DFT results

calcium carbonate-IIIb
functional: DFT (r2SCAN)
heat capacity per unit mass at constant volume and 298 K: 0.795 J/(g K)